Cu₃Te₂ in R-3m, no. 166 by rev-vdW-DF2 => conventional cell volume (hexagonal axes) 296.8 Å³, number of atoms in the cell 15
CrHfTaO₆ in P4₂nm, no. 102 by DFT-PBE => unit cell volume (18 atoms) 210.1 Å³, volume per atom 11.67 Å³
Mg31Zn8RuO40 in P4/m by DFT-r2SCAN => unit cell volume 753.6 Å³, number of formula units Z 1
OsPtBe₂ in Fm-3m, no. 225 by DFT-PBE => cell volume V 179.4 Å³, number of atoms in the cell 16
TiBiSe₂ in P-6m2, no. 187 by DFT-PBEsol => volume of the conventional unit cell (4 atoms) 93.94 Å³, volume per atom 23.48 Å³
V₅Mo in P-3m1, no. 164 by optB88-vdW => unit cell volume (6 atoms) 82.62 Å³
MgZrGa₂ in P4/mmm, no. 123 by DFT-r2SCAN => volume of the unit cell (Z = 1) 71.18 Å³
MgPt₂ in C2/m, no. 12 by DFT-r2SCAN => unit cell volume 184.6 Å³, number of atoms in the cell 12
Hf8C4ON3 in R-3m by DFT-r2SCAN => volume of the unit cell (hexagonal axes) 579.8 Å³, number of formula units Z 3
SrPd₂Ag₁₀ in Fmmm, no. 69 by DFT-r2SCAN => cell volume V (Z = 4) 979.2 Å³, volume per atom 18.83 Å³
C₁₅H₁₆FeO₂ in P2₁, no. 4 by r2SCAN+rVV10 => unit cell volume (68 atoms) 589.6 Å³, volume per atom 8.670 Å³
cubic Cs₂AgSbCl₆ by DFT (LDA) => conventional cell volume 1118 Å³, number of atoms in the cell 40
W₄Ti in R-3m, no. 166 by rev-vdW-DF2 => unit cell volume (hexagonal axes) 237.0 Å³, number of atoms in the cell 15
Ti₄Pd₂Si₃Ge in Amm2, no. 38 by DFT (LDA) => cell volume 288.6 Å³, number of formula units Z 2, volume per atom 14.43 Å³
Pa₂AlC₂ in P4/nmm, no. 129 by DFT-r2SCAN => cell volume V (Z = 2) 166.2 Å³
TaAg₃ in P4/nmm, no. 129 by PET-MAD-S 1.6 (machine-learned potential) => conventional cell volume 140.1 Å³, number of atoms in the cell 8, volume per atom 17.51 Å³
ordered SnSe₁.₅S₀.₅ in R-3m, no. 166 by DFT (LDA) => cell volume (hexagonal axes, 36 atoms) 894.2 Å³
CaTaSbO₆ in F-43m, no. 216 by DFT-PBEsol => cell volume (Z = 4) 480.6 Å³, volume per atom 13.35 Å³
ScCl₃ in Pm-3m, no. 221 by PET-MAD-S 1.6 (machine-learned potential) => unit-cell volume 123.1 Å³, number of formula units Z 1
cubic SrHfO₃ by DFT-PBEsol => cell volume V 69.66 Å³, number of atoms in the cell 5
YScGa₂N₄ in P4/mmm, no. 123 by PET-OMAD-S (machine-learned potential) => unit cell volume (Z = 1) 91.48 Å³
RuPtPdNi in Pmmm, no. 47 by DFT-PBE => volume of the conventional unit cell 55.82 Å³, number of atoms in the cell 4
NiGe₆ in I4/mmm, no. 139 by DFT-r2SCAN => unit-cell volume 257.3 Å³, number of atoms in the cell 14
Ti₂Ge in P6₃/mmc, no. 194 by DFT-r2SCAN => conventional cell volume 93.47 Å³, number of formula units Z 2
Eu(SCN)₂ in C2/c, no. 15 by DFT-r2SCAN => cell volume 516.9 Å³, number of atoms in the cell 28
wurtzite SnC by DFT-PBE => volume of the conventional unit cell (4 atoms) 65.74 Å³, volume per atom 16.44 Å³
MgYAu₂Cd₂ in P-3m1, no. 164 by DFT-PBEsol => unit cell volume (Z = 1) 123.3 Å³
simple cubic Bi in Pm-3m by AM05 => unit-cell volume (1 atom) 33.57 Å³
WRe₂S₂Se₄ in Cm, no. 8 by PET-OMat-S+D3(BJ) (machine-learned potential) => unit cell volume 344.5 Å³, number of formula units Z 2
TeCl₄ in I4₁/amd, no. 141 by PET-MAD-S 1.6+D3(BJ) (machine-learned potential) => volume of the conventional unit cell (Z = 16) 2357 Å³
B2 CoAl by DFT-PBEsol => unit cell volume (2 atoms) 22.44 Å³
ordered GeTe₀.₇₅S₀.₂₅ in P2/c, no. 13 by r2SCAN+rVV10 => volume of the conventional unit cell (16 atoms) 411.2 Å³, volume per atom 25.70 Å³